DFT results

| Crystal | Space group | Case | Functional | Remark | Result |
|---|---|---|---|---|---|
| CdSnCl6 | P312 | - | DFT-PBEsol | - | static dielectric constant 12 |
| orthorhombic RbVO2(SO4) | P2_12_12_1 | - | DFT-r2SCAN | - | elastic constant (C11) 55.8 GPa; elastic constant (C12) 19.3 GPa; elastic constant (C13) 23.2 GPa; elastic constant (C22) 29.9 GPa; elastic constant (C23) 24.3 GPa; elastic constant (C33) 32.5 GPa |
| KZnB3O6 | P-1 | - | DFT-r2SCAN | - | electrons per atom (filled shells, O 2p) 5.0; band centre from the valence band top (filled shells, O 2p) -2.98 eV |
| triclinic C15H19ClN2OS | P-1 | - | DFT-HSE06 | - | theoretical least direct gap 3.62 eV; theoretical band gap with spin-orbit coupling 3.59 eV |
| rhombohedral Pt3Se4 | R-3m | I at the Se position (site 2 of 2), 1/16 substitution | PET-MAD-S 1.6 (machine-learned potential) | doubtful: it includes the strain energy of another functional's geometry | substitution energy 0.5 eV |
| Mo2Pt2Se5Te3 | P3m1 | - | OFR2 | doubtful: the average over energy may be far from the value at the Fermi level itself, and can even change the other way | density of states within about 0.4 eV of the Fermi level 0.565 states/eV per atom |
| tetragonal BaPd2SnAs | I4/mmm | - | DFT-r2SCAN | - | interband ε2 (0.5 eV) 42; interband ε2 (0.75 eV) 34; interband ε2 (1 eV) 28; interband ε2 (1.25 eV) 18; interband ε2 (1.5 eV) 13; interband ε2 (2 eV) 12 |
| cubic Ti8ON7 | Fm-3m | - | DFT-r2SCAN | - | magnetic moment 0.0 μB/atom |
| orthorhombic Sc2MgPt2 | Immm | - | DFT-r2SCAN | - | shear modulus 40.8 GPa; Young's modulus 110 GPa; Poisson ratio 0.35; density 8.90 g/cm³; hydrostatic bulk modulus 119 GPa; universal anisotropy index 1.1 |
| trigonal CaY2S3 | P-3m1 | - | DFT-r2SCAN | - | states at the Fermi level per eV per atom of its element (Ca 3d) 0.22; states at the Fermi level per eV per atom of its element (Y 4d) 0.65; states at the Fermi level per eV per atom of its element (S 3p) 0.042 |
| hexagonal CaIrO3 | P6_322 | (10-10) face, top layer Ca, then 2 O | DFT-r2SCAN | - | work function 3.3 eV |
| tetragonal RhPd4Pt4 | I4/mmm | - | DFT-r2SCAN | - | permittivity at 633 nm (ε1) -22; permittivity at 633 nm (ε2) 22 |
| tetragonal LaRuIn5 | P4/mmm | - | DFT-r2SCAN | - | unscreened plasma energy of free electrons 4.34 eV; least unscreened plasma energy over polarisations 4.08 eV; lowest plasmon 12.31 eV; sunlight absorbed by an opaque piece 41 %; daylight through a 10 nm film 19 %; width of hyperbolic range 0.00 eV |
| orthorhombic Y3Mg2RhIr2Sn | Amm2 | 119Sn Mössbauer parameters | DFT-r2SCAN | - | isomer shift against CaSnO3 or SnO2 (Sn) 1.66 mm/s; quadrupole splitting (Sn) -0.21 mm/s; field gradient Vzz (Sn) 2.19 ×10²¹ V/m²; field gradient's asymmetry (Sn) 0.93 |
| Ti5Si3(10-11)/Si(001) interface with As substituted for Si | - | 1.69×10¹⁴ cm⁻² | DFT-HSE06 | another sort of site lies lower; an idealized interface; the same calculation in r2SCAN failed its lab check | electron barrier 0.17 eV; hole barrier 0.98 eV |
| SrV2O2F8 | C2/m | electrons | HSE06+SOC | The electrons are so heavy that they may hop rather than move in bands, which the calculation assumes | Seebeck coefficient at 300 K (doping 1e+18 per cm³) -788 μV/K; Seebeck coefficient at 300 K (doping 1e+19 per cm³) -590 μV/K; Seebeck coefficient at 300 K (doping 1e+20 per cm³) -392 μV/K; Seebeck coefficient at 300 K (doping 1e+21 per cm³) -199 μV/K |
| AgBiMnCl6 | P-31c | - | r2SCAN+U+rVV10 shifted to the HSE06 gap | - | onset of direct absorption at 1 per μm 4.20 eV; theoretical onset above band gap 0.18 eV; onset of direct absorption at 10 per μm 4.56 eV; direct absorption at 589 nm 0.00 per μm; efficiency of an ideal solar cell 0.5 μm thick by direct absorption 0.0 % |
| orthorhombic Fe2CoAl | Pmmm | - | DFT-r2SCAN | - | states at the Fermi level per eV per atom of its element (Fe 3d) 0.60; states at the Fermi level per eV per atom of its element (Co 3d) 0.76; states at the Fermi level per eV per atom of its element (Al 3p) 0.21 |
| rhombohedral InGeTe2 | R-3m | - | PET-OMAD-S (machine-learned potential) | - | lowest optical phonon at the zone centre (negative if imaginary) 71.34 cm⁻¹ |
| TiIrCuAl6 | P4mm | - | DFT-PBEsol | without LO-TO splitting | highest zone-center phonon 385 cm-1 |
| AgAuZn2 | P4/mmm | - | DFT-r2SCAN | - | theoretical band gap with spin-orbit coupling 0.00 eV |
| CuInAl4S8 | R3m | - | DFT-r2SCAN | signs depend on the cell's orientation | ions' part of the Pockels coefficient (r22) -0.18 pm/V; ions' part of the Pockels coefficient (r51) 0.01 pm/V; ions' part of the Pockels coefficient (r33) -0.27 pm/V; ions' part of the Pockels coefficient (r13) 0.31 pm/V |
| tetragonal Hf2Pd3Hg | P4mm | - | DFT-r2SCAN | - | resistivity times mean free path along worst axis 32.7 ×10⁻¹⁶ Ω m² |
| tetragonal Y2NiIrB2N2 | P-4m2 | - | DFT-r2SCAN | - | interband ε2 (0.5 eV) 10; interband ε2 (0.75 eV) 5.0; interband ε2 (1 eV) 25; interband ε2 (1.25 eV) 16; interband ε2 (1.5 eV) 11; interband ε2 (2 eV) 8.3 |